Computed values

According to WC, K6Au2SeS3 [R3] (remark: doubtful: it includes the strain energy of another functional's geometry) has an energy of mixing from K3AuSe2 and K3AuS2 in the R-3c structure of 1.338 meV/atom.